formula, space group, method, result
Rh5Ir2Zn, I4/mmm, DFT (r2SCAN), DOS at the Fermi level (SOC included) 1.08 per eV per atom; atomisation energy per atom including spin-orbit effects 5.16 eV per atom
SrAuSn, P-6m2, DFT (r2SCAN), DOS at the Fermi level (SOC included) 0.30 per eV per atom